First-principles data

With r²SCAN, we obtain for In4GaP3Sb2 (R3m, no. 160) a unit cell volume (hexagonal axes) of 847.6 Å³, a number of formula units Z of 3 and a volume per atom of 28.25 Å³.
Calculations on hafnium nitride (Hf4N) (Cmce, no. 64) with GGA-PBEsol yield a volume of the conventional unit cell (Z = 4) of 360.6 Å³.
Calculations on In4As3N (P-43m, no. 215) with GGA-PBE yield a unit cell volume (8 atoms) of 207.7 Å³ and a volume per atom of 25.96 Å³.
With WC, we obtain for TaAs2 (P4/nmm) a cell volume of 105.0 Å³, a number of atoms in the cell of 6 and a volume per atom of 17.51 Å³.
Calculations on intermetallic USn (R-3m, no. 166) with SOGGA yield a volume of the conventional unit cell (hexagonal axes) of 133.2 Å³ and a number of formula units Z of 3.
Calculations on barium palladium arsenide (Ba3Pd4As4) (Pmmm, no. 47) with r²SCAN yield a volume of the conventional unit cell of 259.4 Å³ and a number of formula units Z of 1.
Calculations on ordered NiTe0.5Se1.5 (Pm, no. 6) with r²SCAN+D3(BJ) yield a conventional cell volume of 113.8 Å³, a number of atoms in the cell of 6 and a volume per atom of 18.97 Å³.
With EAM (force field), we obtain for intermetallic TaCoAl (Cmmm, no. 65) (remark: doubtful: it relaxed to a cell whose proportions differ from the given one's by over 8%) a unit cell volume (Z = 4) of 177.5 Å³ and a volume per atom of 14.79 Å³.
Calculations on rock-salt zinc telluride with AM05 yield a volume of the conventional unit cell of 180.5 Å³ and a number of atoms in the cell of 8.
With DFT-LDA, we obtain for CsCl-type VRu a unit cell volume (Z = 1) of 25.85 Å³.
With r²SCAN, we obtain for K2MgRh2O6 (R-3) a conventional cell volume (hexagonal axes) of 445.2 Å³ and a number of atoms in the cell of 33.
With r²SCAN+rVV10, we obtain for CTe2 (carbon ditelluride) (Pa-3, no. 205) a cell volume V (12 atoms) of 245.6 Å³ and a volume per atom of 20.47 Å³.
Calculations on TiTaRu4Al2 (P4/mmm) with PET-OMAD-S (machine-learned potential) yield a unit cell volume of 111.8 Å³ and a number of atoms in the cell of 8.
With SevenNet-0 (machine-learned potential), we obtain for stannite Cu2CdSnSe4 (I-42m) a conventional cell volume of 405.8 Å³ and a number of atoms in the cell of 16.
With HSE, we obtain for intermetallic Y4Zn4AlPb (P4/m, no. 83) a unit cell volume (10 atoms) of 227.6 Å³.
With r²SCAN, we obtain for neodymium cobalt boride (Nd5Co21B4) (P6/mmm, no. 191) a cell volume V (30 atoms) of 391.5 Å³.
Calculations on iridium silicide (Ir2Si) (Pnma, no. 62) with GGA-PBEsol yield a volume of the conventional unit cell (Z = 4) of 160.1 Å³ and a volume per atom of 13.34 Å³.
Calculations on lithium strontium titanium nitride (LiSr2TiN3) (P4/nmm, no. 129) with r²SCAN yield a cell volume V (Z = 2) of 203.8 Å³ and a volume per atom of 14.56 Å³.
Calculations on tantalum ruthenium arsenide (TaRuAs) (Pnma, no. 62) with r²SCAN yield a cell volume (Z = 4) of 182.0 Å³ and a volume per atom of 15.17 Å³.
With HSE, we obtain for AlSb (aluminum antimonide) (P42/mnm, no. 136) a volume of the conventional unit cell of 247.1 Å³ and a number of atoms in the cell of 8.
Calculations on Sc3GaN4 (C2/m) with r²SCAN yield a volume of the conventional unit cell (16 atoms) of 176.1 Å³.
Calculations on barium calcium bromide (BaCa2Br6) (P-31m, no. 162) with r²SCAN+rVV10 yield a cell volume of 324.2 Å³ and a number of formula units Z of 1.
With PET-MAD-S 1.6 (machine-learned potential), we obtain for intermetallic Ba6Sr2MgCa3 (Imm2, no. 44) a unit-cell volume of 1260 Å³ and a number of formula units Z of 2.
Calculations on titanium molybdenum carbide (Ti2MoC2) (C2/m, no. 12) with r²SCAN yield a cell volume V (Z = 4) of 236.6 Å³.